First-principles data

TiO2 (100) (rutile type) covered by Cu (001) by r2SCAN+rVV10 (remark: this method failed a lab check: a work of adhesion's change between two substrates) => work of separation 0.920 J/m², work of adhesion (at most twice the metal's surface energy) 0.918 J/m², contact angle 123 degrees
Pnma Ir2Si (001) on top of P-3m1 TiTe2 (0001) by r2SCAN+rVV10 => work of separation 1.12 J/m², shortest distance across 2.60 Å, contact potential 0.21 eV